At the derived from HSE06+D3, and from the study of doping limits (r2SCAN, against HSE06's band edges) level, tetragonal Al₂GeTe [I-42d, tetragonal] shows a Fermi energy range ΔEF between the two doping limits of 1.07 eV.